Calculated properties

Task: estimate the PBEsol with the coupling to phonons result for LaCuSnH [P-3m1].
Answer: Sommerfeld coefficient 4.48 mJ/(mol K²)

Q: What does PBEsol with the coupling to phonons give for Mg3Pt2Be3 [R-3m]?
A: The Sommerfeld coefficient is 12.96 mJ/(mol K²).

Q: What does PBEsol with the coupling to phonons give for CaNbN2 [R-3m]?
A: The Sommerfeld coefficient is 7.91 mJ/(mol K²).

Task: estimate the PBEsol with the coupling to phonons result for IrCuBe2 [Fm-3m].
Answer: Sommerfeld coefficient 3.49 mJ/(mol K²)

Q: What does PBEsol with the coupling to phonons give for Si2Th3 [P4/mbm]?
A: The Sommerfeld coefficient is 13.94 mJ/(mol K²).

Task: estimate the PBEsol with the coupling to phonons result for CaLaSi4 [I-4m2].
Answer: Sommerfeld coefficient 8.13 mJ/(mol K²)

Q: What does PBEsol with the coupling to phonons give for Au2BaLaSb2 [P-3m1]?
A: The Sommerfeld coefficient is 11.51 mJ/(mol K²).

Task: estimate the PBEsol with the coupling to phonons result for CaIr2PSi [I4mm].
Answer: Sommerfeld coefficient 4.21 mJ/(mol K²)

Q: What does PBEsol with the coupling to phonons give for BiCaLa [I4/mmm]?
A: The Sommerfeld coefficient is 5.44 mJ/(mol K²).

Task: estimate the PBEsol with the coupling to phonons result for cubic BaNbO3.
Answer: Sommerfeld coefficient 3.34 mJ/(mol K²)

Task: estimate the PBEsol with the coupling to phonons result for HfSiS [P4/nmm].
Answer: Sommerfeld coefficient 1.26 mJ/(mol K²)

Q: What does PBEsol with the coupling to phonons give for Cu2HgZr [Fm-3m]?
A: The Sommerfeld coefficient is 4.73 mJ/(mol K²).